First-principles data

I-copper tungsten sulfide (Cu2WS4)
functional: r²SCAN+rVV10
C$_{V}$,m at 50 K: 43.4 J/(mol K)
C$_{V}$,m at 100 K: 88.9 J/(mol K)
C$_{V}$,m at 200 K: 137.2 J/(mol K)
C$_{V}$,m at 298 K: 154.7 J/(mol K)
C$_{V}$,m at 600 K: 169.4 J/(mol K)
C$_{V}$,m at 1000 K: 172.9 J/(mol K)

Ba$_{3}$PCl$_{3}$ (No. 221)
functional: DFT (PBEsol)
softest optical mode frequency at q = 0 (negative if unstable): 41.14 1/cm
average linear thermal expansion coefficient at 300 K: 10.16 ppm/K
thermodynamic Grüneisen parameter γ$_{th}$ at 300 K: 0.879
molar heat capacity at constant pressure and 300 K: 170.94 J/(mol K)
entropy (298.15 K): 310.52 J/(mol K)
optical birefringence (extraordinary minus ordinary): 0.000

CoTeI (No. 59), +0.8% axial strain in the [100] direction
functional: PBEsol+DMFT
γ: 3.723 mJ/(mol K²)

CrSnTe$_{4}$ (chromium tin telluride) (No. 74)
functional: r²SCAN+rVV10
energy above hull (E$_{hull}$): 46 meV/atom
cohesive energy: 3.11 eV/atom
DOS at the Fermi level: 0.42 per eV per atom
unrenormalized Sommerfeld coefficient γ$_{0}$: 6.00 mJ/(mol K²)
density: 6.25 g/cm³
ΔE$_{f}$ with SOC: -0.250 eV/atom

Ag2HgSnSeS3 (Cm)
functional: r²SCAN+rVV10
C$_{V}$,m at 50 K: 85.6 J/(mol K)
C$_{V}$,m at 100 K: 133.6 J/(mol K)
C$_{V}$,m at 200 K: 175.2 J/(mol K)
C$_{V}$,m at 298 K: 187.2 J/(mol K)
C$_{V}$,m at 600 K: 196.0 J/(mol K)
C$_{V}$,m at 1000 K: 198.4 J/(mol K)

La$_{2}$Ga$_{3}$Si$_{2}$ (lanthanum gallium silicide) (No. 12)
functional: r2SCAN meta-GGA
energy above hull (E$_{hull}$): 174 meV/atom
cohesive energy: 4.22 eV/atom
DOS at the Fermi level: 0.34 per eV per atom
unrenormalized Sommerfeld coefficient γ$_{0}$: 5.53 mJ/(mol K²)
density: 5.87 g/cm³

cesium hexachlorouranate(IV) (Cs2UCl6) (No. 164)
functional: r²SCAN+U
C$_{V}$,m at 50 K: 124.2 J/(mol K)
C$_{V}$,m at 100 K: 175.5 J/(mol K)
C$_{V}$,m at 200 K: 207.9 J/(mol K)
C$_{V}$,m at 298 K: 216.0 J/(mol K)
C$_{V}$,m at 600 K: 222.3 J/(mol K)
C$_{V}$,m at 1000 K: 224.1 J/(mol K)

NiV$_{2}$Se$_{6}$ (nickel vanadium selenide) (No. 12), 2D sheet, thickness 1 layer
functional: PBEsol+DMFT
γ: 6.984 mJ/(mol K²)